r2SCAN with HSE06 band edges predicts that an In interstitial in Ti2In2O7 in C2/m has a number of unpaired electrons (q = +3) of 0.00, a number of unpaired electrons (q = +1) of 0.00, a number of unpaired electrons (q = 0) of 1 and a number of unpaired electrons (q = -1) of 0.00.
r2SCAN+rVV10 with HSE06 band edges gives a Te monovacancy in defect chalcopyrite Al2CdTe4 a number of unpaired electrons (q = +2) of 0.00, a number of unpaired electrons (q = 0) of 0.00, a number of unpaired electrons (q = -1) of 1 and a number of unpaired electrons (q = -2) of 0.00.
r2SCAN with HSE06 band edges predicts that interstitial Li in AgPO3 in P21/c (remark: further charges may be stable) has a number of unpaired electrons (q = +1) of 0.00 and a number of unpaired electrons (q = 0) of 1.
r2SCAN with HSE06 band edges predicts that a Mn atom occupying a Sc lattice site in B-type scandium(III) oxide (4i site at (0.47, 0, 0.18)) (remark: further charges may be stable) has a number of unpaired electrons (q = +1) of 3, a number of unpaired electrons (q = 0) of 4 and a number of unpaired electrons (q = -1) of 5.
r2SCAN with HSE06 band edges predicts that an Y atom occupying a Cd lattice site in CdAg2O4 in I41/a (remark: further charges may be stable) has a number of unpaired electrons (q = +1) of 0.00 and a number of unpaired electrons (q = 0) of 1.
r2SCAN with HSE06 band edges gives a Sn monovacancy in ilmenite zinc tin trioxide (remark: further charges may be stable) a number of unpaired electrons (q = +1) of 1, a number of unpaired electrons (q = 0) of 2, a number of unpaired electrons (q = -2) of 0.00, a number of unpaired electrons (q = -3) of 1 and a number of unpaired electrons (q = -4) of 0.00.
r2SCAN with HSE06 band edges predicts that As on Ge's site in ScGeSbO6 in P42nm has a number of unpaired electrons (q = +1) of 0.00, a number of unpaired electrons (q = 0) of 1 and a number of unpaired electrons (q = -1) of 0.00.
r2SCAN with HSE06 band edges gives a Hf interstitial in hafnium zirconate (HfZrO4) in P-1 (remark: further charges may be stable) a number of unpaired electrons (q = +4) of 0.00, a number of unpaired electrons (q = +3) of 1, a number of unpaired electrons (q = +2) of 0.00, a number of unpaired electrons (q = +1) of 1 and a number of unpaired electrons (q = 0) of 0.00.